Simulation summary

Rb3GdMgHfO6 [C2]; an estimate of Ce³⁺'s light (r2SCAN+U ΔSCF and a learned potential's force constants); estimated Ce³⁺ Stokes shift: 0.32 eV; estimated FWHM of each of the two Ce³⁺ emission bands at 300 K: 245 meV
Al₂La₂O₁₂Sc₂SiSr [I4₁/acd, No. 142]; an estimate of Ce³⁺'s light (r2SCAN+U ΔSCF and a learned potential's force constants); estimated Ce³⁺ Stokes shift: 0.34 eV; estimated FWHM of each of the two Ce³⁺ emission bands at 300 K: 253 meV
Cs₁₆F₄₂H₄La₈ORb₈ [P1, No. 1], site: La1; an estimate of Ce³⁺'s light (r2SCAN+U ΔSCF and a learned potential's force constants); estimated Ce³⁺ Stokes shift: 0.36 eV; estimated FWHM of each of the two Ce³⁺ emission bands at 300 K: 336 meV